r²SCAN+U and HSE06 gives Mg$_{2}$InMoO$_{6}$ (No. 1) (remark: signs depend on the cell's orientation) a piezoelectric constant d31 of 0.5 pC/N, a piezoelectric constant d32 of 0.5 pC/N, a piezoelectric constant d33 of -0.7 pC/N, a piezoelectric constant d34 of 1.3 pC/N, a piezoelectric constant d35 of 7.7 pC/N and a piezoelectric constant d36 of -4.4 pC/N. r²SCAN+rVV10 and r²SCAN predicts that ZnInAlTe$_{2}$Se$_{2}$ (No. 1) (remark: signs depend on the cell's orientation) has a piezoelectric constant d31 of -0.2 pC/N, a piezoelectric constant d32 of 0.1 pC/N, a piezoelectric constant d33 of 0.1 pC/N, a piezoelectric constant d34 of 0.6 pC/N, a piezoelectric constant d35 of 0.6 pC/N and a piezoelectric constant d36 of -3.9 pC/N. r2SCAN meta-GGA predicts that Li2CdSiO4 (Pmn21) (remark: signs depend on the cell's orientation) has a piezoelectric constant d15 of -6.9 pC/N, a piezoelectric constant d24 of -13.4 pC/N, a piezoelectric constant d31 of -5.3 pC/N, a piezoelectric constant d32 of -3.3 pC/N and a piezoelectric constant d33 of 9.4 pC/N. r2SCAN meta-GGA predicts that SrCaGe$_{2}$N$_{4}$ (No. 82) (remark: signs depend on the cell's orientation) has a piezoelectric constant d14 of 6.6 pC/N, a piezoelectric constant d15 of 2.9 pC/N, a piezoelectric constant d31 of 3.4 pC/N and a piezoelectric constant d36 of 69.3 pC/N.